Simulation summary

We ran MACE-MPA-0 (machine-learned potential) on V4MnIr5 in P4/mmm and found that its G$_{Hill}$ is 112.3 GPa, its E$_{VRH}$ is 289.6 GPa, its elastic stiffness c11 is 410.6 GPa, its elastic stiffness c12 is 70.21 GPa, its elastic stiffness c13 is 180.7 GPa and its elastic stiffness c33 is 404.2 GPa.
When Cs2 O3 Pb2 in R$\bar{3}$m is calculated with MACE-MPA-0 (machine-learned potential), the G$_{Hill}$ is 12.83 GPa, the E$_{VRH}$ is 32.41 GPa, the elastic stiffness c11 is 58.51 GPa, the elastic stiffness c12 is 18.68 GPa, the elastic stiffness c13 is 5.77 GPa and the elastic stiffness c33 is 36.85 GPa.
When GePb4C4Sn in I-4 is calculated with PET-OMat-S (machine-learned potential), the G$_{Hill}$ is 47.89 GPa, the E$_{VRH}$ is 117.9 GPa, the elastic stiffness c11 is 129.4 GPa, the elastic stiffness c12 is 40.03 GPa, the elastic stiffness c13 is 50.62 GPa and the elastic stiffness c33 is 116.2 GPa.
When Fe1 Mn1 Ni4 in Pmmm is calculated with MACE-MPA-0 (machine-learned potential), the G$_{Hill}$ is 75.98 GPa, the E$_{VRH}$ is 196.8 GPa, the ν (Hill average) is 0.295, the isotropic aggregate V$_P$ is 5.598 km/s, the transverse acoustic velocity v$_T$ in polycrystalline form is 3.018 km/s and the Debye temperature (elastic) is 444.8 K.
When Hg2 S1 Se2 Zn1 in Imm2 is calculated with PBEsol, the G$_{Hill}$ is 18.64 GPa, the E$_{VRH}$ is 50.53 GPa, the ν (Hill average) is 0.355, the isotropic aggregate V$_P$ is 3.396 km/s, the transverse acoustic velocity v$_T$ in polycrystalline form is 1.609 km/s and the Debye temperature (elastic) is 183.8 K.
When Al1 Ga3 O8 Si1 in Cm is calculated with PBEsol, the G$_{Hill}$ is 90.49 GPa, the E$_{VRH}$ is 231.9 GPa, the max. Γ phonon freq. (computed cell) is 853.6 cm-1, the formation energy referenced to the C2/m phases of Al$_4$SiO$_8$ and Ga$_4$SiO$_8$ is -4.847 meV per atom, the ν (Hill average) is 0.281 and the isotropic aggregate V$_P$ is 7.790 km/s.
We ran PET-MAD-S 1.6 (machine-learned potential) on Cd4SnSe5 in I4/mmm and found that its G$_{Hill}$ is 28.69 GPa, its E$_{VRH}$ is 74.26 GPa, its elastic stiffness c11 is 95.53 GPa, its elastic stiffness c12 is 46.74 GPa, its elastic stiffness c13 is 37.66 GPa and its elastic stiffness c33 is 106.5 GPa.
We ran PBEsol on ordered FrRbAg$_2$Te$_{1.5}$Se$_{0.5}$ in Cm and found that its G$_{Hill}$ is 15.38 GPa, its E$_{VRH}$ is 38.95 GPa, its max. Γ phonon freq. (computed cell) is 162.9 cm-1, its formation energy referenced to the P$\bar{3}$m1 phases of FrRbAg$_2$Te$_2$ and FrRbAg$_2$Se$_2$ is 6.302 meV per atom, its ν (Hill average) is 0.266 and its isotropic aggregate V$_P$ is 2.803 km/s.